amorphous Bi–Nb–Te–O (5.3 at.% Bi, 5 at.% Nb, 23 at.% Te and 66.6 at.% O); r2SCAN+rVV10 (remark: a learned potential made the glass); harmonic heat capacity (100 K): 0.177 J/(g K); harmonic heat capacity (150 K): 0.242 J/(g K); harmonic heat capacity (200 K): 0.290 J/(g K); harmonic heat capacity (250 K): 0.325 J/(g K); harmonic heat capacity (300 K): 0.351 J/(g K); harmonic heat capacity (400 K): 0.385 J/(g K)
YClF2 in Cmcm, #63; r2SCAN + SOC; valence spin splitting: 0.00 meV; valence spin splitting coefficient α: 0.00 eV Å; conduction spin splitting: 0.00 meV; conduction spin splitting coefficient α: 0.00 eV Å
Ta-Nb-Mn compound TaNb4Mn5 in P4/mmm, #123; DFT (r2SCAN); elastic constant (C11): 464 GPa; elastic constant (C12): 122 GPa; elastic constant (C13): 122 GPa; elastic constant (C33): 465 GPa; elastic constant (C44): 81.7 GPa; elastic constant (C66): 81.8 GPa
CaCuFeGe2 (calcium copper iron germanide) in I-4m2, #119; hybrid DFT (HSE06) (remark: not the ground state); magnetic moment: 0.57 μB/atom
K2Ni(CO3)2·4H2O in P2_1/c, #14; r2SCAN+U+rVV10; hole mass (along b): 6.9 m_e
Dy2Mo2O7 (dysprosium molybdenum oxide) in I4_1/a, #88; r2SCAN+U (remark: 4f levels left out); energy above hull: 0.0 meV/atom; density: 7.68 g/cm³; net moment without 4f moments: 4 μB per formula unit
Y6CoSb2 (yttrium cobalt antimonide) in P-62m, #189; r2SCAN+rVV10; resistivity times mean free path along worst axis: 72.2 ×10⁻¹⁶ Ω m²; spin polarisation of current: 40 %
Sr2CoPdO6 (strontium cobalt palladium oxide) in P-1, #2; hybrid DFT (HSE06); sizes of the largest moments within atomic spheres (Co): 3.17 μB; sizes of the largest moments within atomic spheres (O): 0.23 μB
In2AlP3 (indium aluminum phosphide) in Imm2, #44; mBJ; electron effective mass: 0.17 m_e
VCrB2 (vanadium chromium boride) in Amm2, #38, at 2.5 GPa; hybrid DFT (HSE06); lowest optical phonon at the zone centre (negative if imaginary): 280.9 cm⁻¹
lanthanum cobalt manganese oxide in C2/m, #12; r2SCAN+U; effective density of valence states at 300 K: 1.7e+19 per cm³; distance to the next valence band of its spin: 0.04 eV; distance to the valence top of the other spin: 0.18 eV
CsTmCdTe3 in Cmcm, on the r2SCAN+rVV10 structure; G0W0 from PBE (remark: 4f levels left out); calculated band gap: 2.68 eV [experiment: band gap 2.01 eV (orthorhombic)]